Calculated properties

According to r2SCAN+rVV10, harmonic, Y2GeTe4 in C2/m, no. 12 has an edge wavenumber ratio ν_high/ν_low for the first gap in the r2SCAN lattice vibration spectrum (1 in the absence of a gap) of 1, a phonon zero-point energy computed with the r2SCAN functional of 19.2 meV per atom and a vibrational contribution to the entropy at 298 K using the r²SCAN functional of 315.0 J/(mol K).
According to r²SCAN, KSr(BH4)3 in Pna21 has a heat capacity at constant volume (50 K) of 51 J/(mol K), a heat capacity at constant volume (100 K) of 102 J/(mol K), a heat capacity at constant volume (200 K) of 158 J/(mol K), a heat capacity at constant volume (298 K) of 190 J/(mol K), a heat capacity at constant volume (600 K) of 269 J/(mol K) and a heat capacity at constant volume (1000 K) of 335 J/(mol K).
At the PET-OMAD-S (machine-learned potential) level, MgSc2HfO6 in R-3, no. 148 shows a wavenumber of the lowest-lying optical phonon at the Brillouin zone centre (negative if imaginary) of 128.1 1/cm, a coefficient of linear expansion at room temperature averaged over the three principal axes of 7.442 ppm/°C, a Grüneisen γ(300 K) of 0.904, a molar heat capacity at constant pressure and 300 K of 192.1 J/(mol K) and an entropy at 298.15 K of 171.0 J/(mol K).
At the r²SCAN level, K3FeO2 in P41212, no. 92 shows a vibrational entropy S_vib at T = 50 K of 30.6 J/(mol K), a vibrational entropy S_vib at T = 100 K of 84.0 J/(mol K), a vibrational entropy S_vib at T = 200 K of 162.6 J/(mol K), a vibrational entropy S_vib at T = 298 K of 214.8 J/(mol K), a vibrational entropy S_vib at T = 600 K of 313.2 J/(mol K) and a vibrational entropy S_vib at T = 1000 K of 388.2 J/(mol K).
According to r²SCAN, CrNiPt2 in Pmmm, no. 47 has a hull distance of 22 meV per atom, a cohesive energy of 5.17 eV/atom, a DOS at EF of 0.83 per eV per atom, a bare linear specific-heat coefficient γb of 7.84 mJ/(mol K²), a calculated density of 15.22 g/cm^3 and a formation enthalpy with spin-orbit coupling of -0.285 eV/atom.
At the r2SCAN+rVV10 level, amorphous Sn–Ge–As–Te (15 at.% Sn, 20 at.% Ge, 30 at.% As and 35 at.% Te) (remark: a learned potential made the glass) shows a lattice vibrational entropy at room temperature of 5.34 k_B per atom and a zero-point energy (ZPE) of 22.4 meV per atom.
At the r²SCAN level, rutile SnO2 shows a coefficient of linear expansion at room temperature averaged over the three principal axes of 3.440 ppm/°C, a Grüneisen γ(300 K) of 0.836, a molar heat capacity at constant pressure and 300 K of 55.35 J/(mol K) and an entropy at 298.15 K of 51.90 J/(mol K). Measurements on it find a linear thermal expansion coefficient of 3.4 10⁻⁶/K (rutile), a Grüneisen parameter of 0.88, a heat capacity of 52.6 J/(mol K) (cassiterite, 298.15 K) and a standard entropy of 49 J/(mol K) (298 K).
According to r²SCAN, Zr5Zn4Al in P4/mmm, no. 123 has a hull distance of 39 meV per atom, a cohesive energy of 4.13 eV/atom, a DOS at EF of 0.44 per eV per atom, a bare linear specific-heat coefficient γb of 10.3 mJ/(mol K²) and a calculated density of 6.67 g/cm^3.